Calculated properties

Compound; Space group; Method; Result
Ba2LaBiO6; R-3; r2SCAN+rVV10; "unit-cell volume (hexagonal axes) 506.1 Å³; number of atoms in the cell 30"
GaIn3NAs3; R3m; DFT-r2SCAN; "unit-cell volume (hexagonal axes) 579.6 Å³; number of atoms in the cell 24"
wurtzite ZnSe; P63mc; DFT (LDA); unit-cell volume (4 atoms) 87.30 Å³
LuNaO2; R-3m; DFT-HSE06; "unit-cell volume (hexagonal axes, 12 atoms) 158.6 Å³; volume per atom 13.22 Å³"
NbAlC2; P4/mmm; DFT-r2SCAN; unit-cell volume (4 atoms) 42.05 Å³
Mo4W2Si3; C2; DFT-r2SCAN; unit-cell volume (18 atoms) 317.5 Å³
TiGeO4; Cmmm; rigid-ion Morse (force field); unit-cell volume (Z = 2) 119.1 Å³
BiLiNaSb; P2_12_12_1; r2SCAN+rVV10; unit-cell volume (16 atoms) 456.2 Å³